| Formula | Symmetry | System | Functional | ΔE relative to the P4/mmm configuration [meV atom⁻¹] |
|---|---|---|---|---|
| Pd$_{9}$Fe$_{2}$Mg | I4/mmm, no. 139 | ordered I4/mmm structure with 56% unlike-atom pairs | EAM (force field) | 6.769 |